According to r2SCAN+rVV10, SmSbTe (P4/nmm) has a Te 5s-band center vs. E$_{F}$ (occupied states) of -10.70 eV, a Te 5p electron count per atom (filled states) of 4.5 and a Te 5p-band center vs. E$_{F}$ (occupied states) of -2.30 eV.
At the DFT-r2SCAN level, tetragonal Al4 Au1 Ni1 (P4/mmm, tetragonal) shows a calculated band-gap energy of 0.00 eV.
According to HSE06 with spin–orbit coupling, trigonal Sb1 Te1 (P$\bar{3}$m1, trigonal) has an intrinsic carrier concentration at 300 K of 1.3e+19 cm⁻³, an intrinsic carrier concentration at 600 K of 2.8e+19 cm⁻³ and an intrinsic carrier concentration at 900 K of 5.1e+19 cm⁻³.
According to r2SCAN+rVV10, cubic Se1 Te3 (Im$\bar{3}$m, cubic) has a volume-normalized absorption cross section of a small nanosphere in water (400–700 nm) of 2.0 μm²/μm³ and a volume-normalized absorption cross section of a small nanosphere in water (700–1350 nm) of 0.31 μm²/μm³.
According to r2SCAN with spin–orbit coupling, holes in rock-salt KBr has a peak τ-scaled power factor σS²/τ at 300 K of 10 ×10¹⁰ W/(m K² s), a peak τ-scaled power factor σS²/τ at 600 K of 25 ×10¹⁰ W/(m K² s) and a peak τ-scaled power factor σS²/τ at 900 K of 32 ×10¹⁰ W/(m K² s).
According to r2SCAN+rVV10, rhombohedral Bi2 Sb2 Se3 Te3 (R3m, rhombohedral) has a Bi 6s electron count per atom (filled states) of 2.0, a band center ε_6s − E$_{VBM}$ of occupied Bi states of -10.76 eV, a Bi 6p electron count per atom (filled states) of 2.4, a Sb 5s electron count per atom (filled states) of 1.9, a band center ε_5s − E$_{VBM}$ of occupied Sb states of -8.78 eV and a Sb 5p electron count per atom (filled states) of 2.6.
According to r2SCAN+rVV10, RaGa2Te4 (I422) has a NN Ga–Te separation of 2.64 angstrom and a NN Ra–Te separation of 3.65 angstrom.
At the rVV10 level, monoclinic Sn1 Te8 Ti1 Zr2 (P2/m, monoclinic) shows an average DOS within approximately ±0.4 eV of the Fermi level of 0.489 states/eV per atom.
At the DFT-r2SCAN level, cubic Laves phase GdAl$_{2}$ shows a ΔE$_{f}$ of -0.57 eV/atom.
At the DFT-r2SCAN level, tetragonal Ca5 Ge1 Pd2 (I4/mcm, tetragonal) shows a shear modulus μ of 19.9 GPa, a tensile modulus of 51.5 GPa, a Poisson's ratio σ of 0.29, a ρ$_{calc}$ of 3.81 g/cc, a K of 41.1 GPa and a universal anisotropic index of 0.29.
According to r2SCAN+rVV10, δ-ZnCl$_{2}$(010)/trigonal BaSb$_{2}$O$_{6}$(11$\bar{2}$0) has a work of separation W$_{sep}$ of 0.840 J m⁻², a shortest nearest-neighbour distance across the interface of 1.89 angstrom and an interface dipole potential step ΔV of 1.02 eV.
At the DFT-PBEsol level, CaNiGeSi2 (I4mm) shows an elastic stiffness coefficient c$_{33}$ of 176.8 GPa, an elastic stiffness coefficient c$_{44}$ of 59.43 GPa, an unscreened plasma energy averaged over polarisation directions of 4.573 eV, an ω$_{p}$ (basal plane) of 4.952 eV, a free-carrier plasma energy in the c direction of 3.700 eV and a directionally averaged resistivity–mean free path product of 16.63 10⁻¹⁶ Ω m².